Simulation summary

With r2SCAN+rVV10, we obtain for Rb2PdI3Br in Amm2, No. 38 an effective electron mass in the b direction of 0.42 m₀, an electron effective mass along [001] of 0.52 m₀ and a conduction-band effective mass along a of 6.0 m₀.
Calculations on EuGdH4 in P4/mmm with DFT (r2SCAN) yield a principal EFG component Vzz at the Eu site of -3.70 ×10²¹ V/m², a Eu-site field-gradient asymmetry parameter of 0.00, an unsigned quadrupole coupling constant (QCC) of Eu of 80.9 MHz, a position of the highest-frequency peak in the europium NQR spectrum of 24.3 MHz, a principal EFG component Vzz at the Gd site of 2.63 ×10²¹ V/m² and a Gd-site field-gradient asymmetry parameter of 0.00.
Calculations on C10H12N2NiO6S2 in P-1 with r2SCAN+rVV10 yield a volume magnetization μ0M of 0.075 T.
With DFT (r2SCAN), we obtain for Zr5Si3Bi in P63/mcm a perceptual lightness L* of 76, a CIE a* of 5, a colour coordinate b* of 2 and a chroma C* of 6.
Calculations on stannite Cu2ZnGeS4 in I-42m, No. 121 with hybrid DFT (HSE06) yield a calculated minimum direct energy gap of 1.68 eV. In experiments on it, the band gap is 2.25 eV (stannite, 300 K, direct).
Calculations on K4Sr2TiP4 in Cc, No. 9 with r2SCAN+rVV10 yield a principal EFG component Vzz at the Ti site of -1.03 ×10²¹ V/m², a Ti-site field-gradient asymmetry parameter of 0.21, an unsigned quadrupole coupling constant (QCC) of Ti of 6.13 MHz and a position of the highest-frequency peak in the titanium NQR spectrum of 1.31 MHz.
Calculations on Ge2O3F2 in P-1, No. 2 (calculated at 600 K) with DFT (r2SCAN) yield a cubic force at classical thermal amplitudes (% of harmonic) of 17, a four-phonon share of heat-carrying phonon scattering in per cent of 13 and a percentage contribution of tunneling to thermal conductivity of 17.
Calculations on CrMn2InN in P4/mmm, No. 123 with DFT (r2SCAN) yield a nearest-neighbour Cr–N distance of 2.02 angstrom, a nearest-neighbour Mn–N distance of 2.04 angstrom and a nearest-neighbour Mn–In distance of 2.87 angstrom.
With DFT (r2SCAN), we obtain for Ti4MoCo5 in P4/mmm, No. 123 a logarithmic volume derivative of the magnetic moment of 1.69 and a bulk modulus under hydrostatic loading of 173 GPa.
With DFT (r2SCAN), we obtain for ZnHfN2 in P3m1 a low-frequency dielectric constant of 33.9.
With r2SCAN+rVV10, we obtain for C24H26N2O18 in P-1, No. 2 an effective mass of electrons of 6.60 m₀.
Calculations on Sr2ZnSbAs in Cmc21 with r2SCAN+rVV10 yield a calculated minimum direct energy gap of 1.08 eV and a calculated band gap with SOC of 0.36 eV.
Calculations on Ti10Ge3As3 in P-62m with DFT (r2SCAN) yield a DOS(EF) of 0.68 per eV per atom.
With DFT (r2SCAN), we obtain for CsTaB2O6 in Pmn21, No. 31 an electron–LO-phonon coupling constant αe of 3.25, a polaronic binding energy of a conduction electron of 221 meV, an electron effective mass including polaronic renormalisation of 1.6 m₀ and an effective longitudinal optical phonon frequency of 65 meV.
Calculations on Ac2NpO6 in Pnnm, No. 58 with DFT (r2SCAN) yield a distance to the convex hull of 0.0 meV atom⁻¹, an E_coh of 6.62 eV atom⁻¹, a calculated density of 7.22 g/cm^3 and a formation energy with SOC of -3.488 eV atom⁻¹.
Calculations on TiSnO4(010) surface in Cm, No. 8 (terminated by O over TiSnO2, from the bulk band edges) with DFT (r2SCAN) yield a surface ionization potential of 7.89 eV.